First-principles data

r2SCAN + spin-orbit coupling run on BaZnOS (Cmcm), holes finished: thermopower at 600 K for a doping level of 1e+18 cm⁻³ = 592 μV/K, thermopower at 600 K for a doping level of 1e+19 cm⁻³ = 395 μV/K, thermopower at 600 K for a doping level of 1e+20 cm⁻³ = 206 μV/K, thermopower at 600 K for a doping level of 1e+21 cm⁻³ = 76 μV/K
HSE06 + spin-orbit coupling run on Cd2TeS (P-4m2), holes finished: thermopower at 600 K for a doping level of 1e+18 cm⁻³ = 526 μV/K, thermopower at 600 K for a doping level of 1e+19 cm⁻³ = 335 μV/K, thermopower at 600 K for a doping level of 1e+20 cm⁻³ = 187 μV/K, thermopower at 600 K for a doping level of 1e+21 cm⁻³ = 109 μV/K
r2SCAN + spin-orbit coupling run on Y2TeO6 (P2_12_12_1, no. 19), positive charge carriers (holes) (remark: The holes are so heavy that they may hop rather than move in bands, which the calculation assumes) finished: thermopower at 600 K for a doping level of 1e+18 cm⁻³ = 840 μV/K, thermopower at 600 K for a doping level of 1e+19 cm⁻³ = 641 μV/K, thermopower at 600 K for a doping level of 1e+20 cm⁻³ = 443 μV/K, thermopower at 600 K for a doping level of 1e+21 cm⁻³ = 242 μV/K
r2SCAN + spin-orbit coupling run on Ba2CaPd3O6 (Fmmm, no. 69), conduction-band electrons finished: thermopower at 600 K for a doping level of 1e+18 cm⁻³ = -786 μV/K, thermopower at 600 K for a doping level of 1e+19 cm⁻³ = -587 μV/K, thermopower at 600 K for a doping level of 1e+20 cm⁻³ = -388 μV/K, thermopower at 600 K for a doping level of 1e+21 cm⁻³ = -187 μV/K